Compound, Symmetry, Method, Maximum Pockels coefficient r_max [pm/V], (n³r)_max [pm/V], Largest n³r divided by the dielectric constant along the field [pm/V]
orthorhombic TiP₂S₆, Fdd2, r2SCAN, 9.55, 158, 12.6
tetragonal Ag₂ZnSiO₄, I4̄, r2SCAN, 6.13, 51.6, 4.44
tetragonal Cu₄ZrTe₄, I4̄2m, r2SCAN and r2SCAN+rVV10, 3.13, 104, 9.50
WMo2Se6, P3m1, r2SCAN and r2SCAN+rVV10, 0.14, 7.84, 0.59